{"formula": "Sc2Sb2SeS2Te3", "case": "sheet", "xc": "PBEsol", "ΔE_mix vs. isostructural 2D Sc2Sb2Se3Te3 and 2D Sc2Sb2S3Te3 [meV atom⁻¹]": -6.825}